DFT results

Within r2SCAN+rVV10, R-3m RbDyS2(10-14) on Pca21 HfO2(110) is found to have a work of separation W_sep of 1.01 J m-2, a shortest nearest-neighbour distance across the interface of 2.15 angstrom and an interfacial dipole of 0.24 eV.

Within r2SCAN+rVV10, a cubic CdS(110)/ZrOS(110) junction is found to have a work of separation W_sep of 1.26 J m-2, a shortest nearest-neighbour distance across the interface of 2.40 angstrom and an interfacial dipole of 0.159 eV.

a LaScO3(111)/RbHoSe2(10-14) junction was studied in r2SCAN+rVV10, where its work of separation W_sep equals 1.07 J m-2, its shortest nearest-neighbour distance across the interface equals 2.18 angstrom and its interfacial dipole equals -1.26 eV.

P63/mmc Mg(0001) on R-3m RbTmO2(0001), fit 3 was studied in r2SCAN+rVV10 (remark: this method failed a lab check: work of separation), where its work of separation W_sep equals 0.238 J m-2.

Na(110) on BeAl2O4(101) (olivine structure) was studied in r2SCAN+rVV10 (remark: this method failed a lab check: a work of adhesion's change between two substrates), where its work of separation W_sep equals 0.95 J m-2, its metal–substrate work of adhesion Wa (not exceeding 2σ_metal) equals 0.53 J m-2 and its contact angle (CA) equals 0 degrees.

P-6m2 TaN(10-10) on Fm-3m Ag(100) was studied in r2SCAN+rVV10, where its work of separation W_sep equals 1.74 J m-2, its shortest nearest-neighbour distance across the interface equals 2.29 angstrom and its Φ(film) − Φ(substrate) equals 1.19 eV.

Within r2SCAN+rVV10, a SnO2(110)/Sr3GaN3(10-11) junction is found to have a work of separation W_sep of 1.70 J m-2, a shortest nearest-neighbour distance across the interface of 2.04 angstrom and an interfacial dipole of 3.75 eV.

a hexagonal CdSe(10-10)/BaAgP(10-10) junction, fit 2 was studied in r2SCAN+rVV10, where its work of separation W_sep equals 0.561 J m-2, its shortest nearest-neighbour distance across the interface equals 2.72 angstrom and its interfacial dipole equals 0.878 eV.

a FePt(001)/CaWO4(001) junction was studied in r2SCAN+rVV10 (remark: this method failed a lab check: work of separation), where its work of separation W_sep equals 1.31 J m-2.

R-3m CdCl2(0001) on P63mc ZnO(0001)A was studied in r2SCAN+rVV10, where its work of separation W_sep equals 0.75 J m-2, its shortest nearest-neighbour distance across the interface equals 2.08 angstrom and its interfacial dipole equals -0.43 eV.

Within r2SCAN+rVV10, a RbF(100)/SrP(10-10) junction is found to have a work of separation W_sep of 0.595 J m-2, a shortest nearest-neighbour distance across the interface of 2.42 angstrom and an interfacial dipole of -2.44 eV.

a BaMoO4(101)/tetragonal GeO2(100) junction was studied in r2SCAN+rVV10, where its work of separation W_sep equals 0.229 J m-2, its shortest nearest-neighbour distance across the interface equals 2.84 angstrom and its interfacial dipole equals -0.120 eV.

Within r2SCAN+rVV10, a MgO(100)/Pb2ZrTiO6(110) [perovskite (100)] junction is found to have a work of separation W_sep of 2.03 J m-2, a shortest nearest-neighbour distance across the interface of 2.10 angstrom and an interfacial dipole of -0.31 eV.

a Nd2O3(01-11)/ScTaO4(010) junction was studied in r2SCAN+rVV10, where its work of separation W_sep equals 1.42 J m-2, its shortest nearest-neighbour distance across the interface equals 2.01 angstrom and its interfacial dipole equals -0.292 eV.

Rh(001) on AlN(11−20) (wurtzite structure) was studied in r2SCAN+rVV10 (remark: this method failed its lab check), where its work of separation W_sep equals 2.85 J m-2, its metal–substrate work of adhesion Wa (not exceeding 2σ_metal) equals 2.85 J m-2 and its contact angle (CA) equals 94 degrees.

Within r2SCAN+rVV10, P42/mnm RuO2(100) on I-42d ZnGeP2(110) (remark: this method failed a lab check: work of separation) is found to have a work of separation W_sep of 1.62 J m-2.

a LaOF(101)/trigonal La2O3(0001) junction was studied in r2SCAN+rVV10, where its work of separation W_sep equals 1.61 J m-2, its shortest nearest-neighbour distance across the interface equals 2.36 angstrom and its interfacial dipole equals 0.504 eV.

Within r2SCAN+rVV10, a CuAl2(110)/GeS(100) junction (remark: this method failed a lab check: work of separation) is found to have a work of separation W_sep of 0.86 J m-2.

a K2Pt(111)/Bi2Te3(0001) junction was studied in r2SCAN+rVV10, where its work of separation W_sep equals 0.29 J m-2 and its shortest nearest-neighbour distance across the interface equals 3.36 angstrom.

Within r2SCAN+rVV10, a CuAl2(110)/TiAl(101) junction is found to have a work of separation W_sep of 3.09 J m-2, a shortest nearest-neighbour distance across the interface of 2.58 angstrom and a Φ(film) − Φ(substrate) of 0.07 eV.

Within r2SCAN+rVV10, a cubic PbTiO3(100)/SnF3(100) junction is found to have a work of separation W_sep of 0.908 J m-2, a shortest nearest-neighbour distance across the interface of 1.99 angstrom and an interfacial dipole of -1.50 eV.

Pnma PtSi(101) on P63/mmc Hf(0001) was studied in r2SCAN+rVV10, where its work of separation W_sep equals 4.26 J m-2, its shortest nearest-neighbour distance across the interface equals 2.59 angstrom and its Φ(film) − Φ(substrate) equals 0.438 eV.

Within r2SCAN+rVV10, AgMg(110) on Ti-terminated Ti2SnC(0001) (211 MAX structure) is found to have a work of separation W_sep of 3.12 J m-2, a metal–substrate work of adhesion Wa (not exceeding 2σ_metal) of 2.18 J m-2, a contact angle (CA) of 0 degrees and a film–substrate separation of 2.42 angstrom.

an Al(111)/LaZn(110) junction was studied in r2SCAN+rVV10, where its work of separation W_sep equals 1.97 J m-2, its shortest nearest-neighbour distance across the interface equals 2.57 angstrom and its Φ(film) − Φ(substrate) equals 1.01 eV.

Fe(110) on MgSiN2(100) (β-NaFeO2 structure) was studied in r2SCAN+rVV10 (remark: this method failed its lab check), where its work of separation W_sep equals 2.60 J m-2, its metal–substrate work of adhesion Wa (not exceeding 2σ_metal) equals 2.60 J m-2 and its contact angle (CA) equals 95 degrees.

Within r2SCAN+rVV10, a W5Si3(100)/Ta(100) junction, fit 3 is found to have a work of separation W_sep of 3.72 J m-2, a shortest nearest-neighbour distance across the interface of 2.49 angstrom and a Φ(film) − Φ(substrate) of 0.482 eV.

Within r2SCAN+rVV10, a Zr2Se(100)/Al(111) junction is found to have a work of separation W_sep of 1.55 J m-2, a shortest nearest-neighbour distance across the interface of 2.51 angstrom and a Φ(film) − Φ(substrate) of -0.204 eV.

an Ag3Sn(100)/Al(111) junction was studied in r2SCAN+rVV10, where its work of separation W_sep equals 1.69 J m-2, its shortest nearest-neighbour distance across the interface equals 2.62 angstrom and its Φ(film) − Φ(substrate) equals 0.370 eV.

Within r2SCAN+rVV10, a Mg2Ge(111)/GaAs(111)B junction, fit 2 is found to have a work of separation W_sep of 1.16 J m-2, a shortest nearest-neighbour distance across the interface of 2.60 angstrom and an interfacial dipole of -1.78 eV.

P6/mmm YSi2(11-20) on P63/mmc BaAgSb(10-10) was studied in r2SCAN+rVV10 (remark: this method failed a lab check: work of separation), where its work of separation W_sep equals 0.81 J m-2.

Within r2SCAN+rVV10, a TaMoN(001)/SrMg2Sb2(10-11) junction (remark: this method failed a lab check: work of separation) is found to have a work of separation W_sep of 0.760 J m-2.

Within r2SCAN+rVV10, Re(0001) on Ta2C(01−11) (anti-CdI2 structure) is found to have a work of separation W_sep of 4.66 J m-2, a metal–substrate work of adhesion Wa (not exceeding 2σ_metal) of 4.66 J m-2, a contact angle (CA) of 63.1 degrees and a film–substrate separation of 2.09 angstrom.